According to SCAN+rVV10, niobium diphosphide in C2/m ((001) in-plane biaxial strain of +1%) has a volume of 16 Å³/atom.

At the r2SCAN level, Ba₂PtIrN₂ in Pmmm shows an ω_p of 4.69 eV, an RMS Fermi velocity of 7.86 ×10⁵ m/s, a ρ_0λ product of 18.0 ×10⁻¹⁶ Ω m², a minimum plasma frequency of 1.71 eV, a ħω_p (max) of 5.85 eV and a product of resistivity and electron mean free path along the most favourable axis of 12.5 ×10⁻¹⁶ Ω m².